First-principles data

According to DFT-r2SCAN, BaCu3Zn2 [P6/mmm] has a cell volume of 107.0 Å³, a number of formula units Z of 1 and a volume per atom of 17.84 Å³. At the DFT-PBEsol level, Ta2VTiC2 [P3m1] shows a cell volume (6 atoms) of 75.95 Å³. At the r²SCAN+U+rVV10 level, CrSn2O6 [Pbcn] shows a cell volume (36 atoms) of 393.8 Å³. At the MACE-MPA-0 (machine-learned potential) level, Sr2HfTiO6 [No. 25] shows a cell volume (10 atoms) of 134.0 Å³. According to optB86b-vdW, Pd5AuAg2 [No. 10] has a cell volume (8 atoms) of 125.5 Å³. At the rev-vdW-DF2 level, CH2N4 [No. 1] shows a cell volume (Z = 1) of 71.59 Å³. At the DFT-r2SCAN level, Ag3TiF7 [R3m] shows a cell volume (hexagonal axes, Z = 3) of 436.1 Å³. According to rVV10, HgNO2 [No. 14] has a cell volume (16 atoms) of 272.8 Å³ and a volume per atom of 17.05 Å³. According to BEEF-vdW, Pt3AgSn4 [P63/mmc] has a cell volume (Z = 2) of 354.9 Å³ and a volume per atom of 22.18 Å³. According to r²SCAN+rVV10, Hf5Al2C3 [No. 166] has a cell volume (hexagonal axes) of 470.1 Å³, a number of formula units Z of 3 and a volume per atom of 15.67 Å³. At the DFT-r2SCAN level, AgBC4N4 [No. 215] shows a cell volume (Z = 1) of 188.9 Å³ and a volume per atom of 18.89 Å³. At the MACE-MPA-0 (machine-learned potential) level, SrCH2O3Cl [C2/m] shows a cell volume of 456.0 Å³, a number of atoms in the cell of 32 and a volume per atom of 14.25 Å³. At the DFT-PBE level, Li3Zn [No. 139] shows a cell volume of 132.3 Å³ and a number of atoms in the cell of 8. At the r²SCAN+U level, Sc2GaTiO6 [No. 1] shows a cell volume (Z = 3) of 333.0 Å³. According to OFR2, Ag8SiS6 [Pna21] (remark: it relaxed far from the starting structure) has a cell volume (Z = 4) of 1154 Å³. At the PET-OMat-S (machine-learned potential) level, HfCrSb2 [No. 164] shows a cell volume of 91.17 Å³ and a number of atoms in the cell of 4.